{"compound": "triclinic vanadium chloride (VCl5)", "space_group": "P-1", "method": "r²SCAN+rVV10", "S_vib(50 K) [J/(mol K)]": 29.4, "S_vib(100 K) [J/(mol K)]": 74.4, "S_vib(200 K) [J/(mol K)]": 147.6, "S_vib(298 K) [J/(mol K)]": 199.2, "S_vib(600 K) [J/(mol K)]": 298.8, "S_vib(1000 K) [J/(mol K)]": 373.8}
{"compound": "half-Heusler PdMgSb", "space_group": "F-43m", "method": "r2SCAN meta-GGA", "S_vib(50 K) [J/(mol K)]": 12.0, "S_vib(100 K) [J/(mol K)]": 38.4, "S_vib(200 K) [J/(mol K)]": 80.1, "S_vib(298 K) [J/(mol K)]": 107.7, "S_vib(600 K) [J/(mol K)]": 158.7, "S_vib(1000 K) [J/(mol K)]": 196.8}
{"compound": "NiAs-type CoSe", "method": "r2SCAN meta-GGA", "S_vib(50 K) [J/(mol K)]": 6.4, "S_vib(100 K) [J/(mol K)]": 23.4, "S_vib(200 K) [J/(mol K)]": 51.4, "S_vib(298 K) [J/(mol K)]": 69.8, "S_vib(600 K) [J/(mol K)]": 103.8, "S_vib(1000 K) [J/(mol K)]": 129.2}
{"compound": "ZrSnO3", "space_group": "R-3", "method": "r²SCAN+rVV10", "S_vib(50 K) [J/(mol K)]": 11.5, "S_vib(100 K) [J/(mol K)]": 33.0, "S_vib(200 K) [J/(mol K)]": 77.0, "S_vib(298 K) [J/(mol K)]": 114.0, "S_vib(600 K) [J/(mol K)]": 191.0, "S_vib(1000 K) [J/(mol K)]": 252.5}
{"compound": "rhombohedral calcium indium titanium oxide (CaIn2TiO6)", "space_group": "R3", "method": "r2SCAN meta-GGA", "S_vib(50 K) [J/(mol K)]": 11, "S_vib(100 K) [J/(mol K)]": 45, "S_vib(200 K) [J/(mol K)]": 125, "S_vib(298 K) [J/(mol K)]": 196, "S_vib(600 K) [J/(mol K)]": 348, "S_vib(1000 K) [J/(mol K)]": 470}
{"compound": "trigonal MoWSe3S", "space_group": "P3m1", "method": "r²SCAN+rVV10", "S_vib(50 K) [J/(mol K)]": 12.6, "S_vib(100 K) [J/(mol K)]": 46.2, "S_vib(200 K) [J/(mol K)]": 114.0, "S_vib(298 K) [J/(mol K)]": 165.0, "S_vib(600 K) [J/(mol K)]": 264.0, "S_vib(1000 K) [J/(mol K)]": 339.0}
{"compound": "β-OsP4", "space_group": "P-1", "method": "r2SCAN meta-GGA", "S_vib(50 K) [J/(mol K)]": 3.5, "S_vib(100 K) [J/(mol K)]": 18.0, "S_vib(200 K) [J/(mol K)]": 58.5, "S_vib(298 K) [J/(mol K)]": 94.5, "S_vib(600 K) [J/(mol K)]": 171.5, "S_vib(1000 K) [J/(mol K)]": 233.0}
{"compound": "orthorhombic Zn2Cd3TeSe4", "space_group": "Imm2", "method": "r²SCAN+rVV10", "S_vib(50 K) [J/(mol K)]": 78, "S_vib(100 K) [J/(mol K)]": 178, "S_vib(200 K) [J/(mol K)]": 323, "S_vib(298 K) [J/(mol K)]": 417, "S_vib(600 K) [J/(mol K)]": 587, "S_vib(1000 K) [J/(mol K)]": 714}
{"compound": "orthorhombic strontium vanadium oxide (SrV2O6)", "space_group": "Pnma", "method": "r2SCAN meta-GGA", "S_vib(50 K) [J/(mol K)]": 10.8, "S_vib(100 K) [J/(mol K)]": 43.2, "S_vib(200 K) [J/(mol K)]": 113.4, "S_vib(298 K) [J/(mol K)]": 172.8, "S_vib(600 K) [J/(mol K)]": 303.3, "S_vib(1000 K) [J/(mol K)]": 411.3}
{"compound": "stannite-type ZnCu2SiS4", "method": "r2SCAN meta-GGA", "S_vib(50 K) [J/(mol K)]": 23.2, "S_vib(100 K) [J/(mol K)]": 70.4, "S_vib(200 K) [J/(mol K)]": 157.6, "S_vib(298 K) [J/(mol K)]": 223.2, "S_vib(600 K) [J/(mol K)]": 352.8, "S_vib(1000 K) [J/(mol K)]": 452.8}
{"compound": "kröhnkite-type Na2Cd(SeO4)2·2H2O", "method": "r2SCAN meta-GGA", "S_vib(50 K) [J/(mol K)]": 42, "S_vib(100 K) [J/(mol K)]": 122, "S_vib(200 K) [J/(mol K)]": 264, "S_vib(298 K) [J/(mol K)]": 378, "S_vib(600 K) [J/(mol K)]": 623, "S_vib(1000 K) [J/(mol K)]": 832}
{"compound": "ThO2", "space_group": "Fm-3m", "method": "r2SCAN meta-GGA", "S_vib(50 K) [J/(mol K)]": 4.8, "S_vib(100 K) [J/(mol K)]": 17.4, "S_vib(200 K) [J/(mol K)]": 44.1, "S_vib(298 K) [J/(mol K)]": 66.6, "S_vib(600 K) [J/(mol K)]": 113.4, "S_vib(1000 K) [J/(mol K)]": 150.6, "experiment": "standard entropy 65.2 J/(mol K) (thorianite)"}